Simulation summary

| crystal | space group | case | theory | remark | lowest optical phonon at the zone centre (negative if imaginary) [cm⁻¹] |
|---|---|---|---|---|---|
| SrCuSeF | P4/nmm | [110] axis strained uniaxially by +2% | HISS | - | 61.05 |
| Hf₂GaBi₃ | P-4m2 | under biaxial strain of -4.5% in the (001) plane, other dimensions fixed | PET-MAD-S 1.6 (machine-learned potential) | - | 63.38 |
| Na2YKI5Br | P1 | on the lattice of Na2YAgI5Br | DFT (PBEsol) | - | 31.81 |
| K₂FeGeTe₄ | I-42m | [001] axis strained uniaxially by +1% | DFT (PBEsol) | - | 43.58 |
| CdHfN₂ | I4₁/amd | - | DFT (PBEsol) | - | -49.77 |
| YMn₂Pb₂ | I4/mmm | - | HSE06 hybrid DFT | not the ground state | 41.43 |
| VS2 | R-3m | on the lattice of TaS2 | rVV10 | - | -106.0 |
| antifluorite dimagnesium carbide | - | biaxial ε∥ = +1.5%, (001) plane | DFT (PBEsol) | - | 353.7 |
| KGaSnSeS₃ | P1 | using the KGaGeSeS₃ cell parameters | r2SCAN meta-GGA | - | 61.71 |
| rutile VO2 | P42/mnm | -1% uniaxial strain along [110] | DFT (PBEsol) | - | -256.6 |
| In₃Ga₂As₄Sb | R3m | under biaxial strain of +2% in the (0001) plane, other dimensions fixed | DFT (PBEsol) | - | 29.13 |
| Ta₄MoW₅ | P4/mmm | - | PET-OMAD-S (machine-learned potential) | - | 42.33 |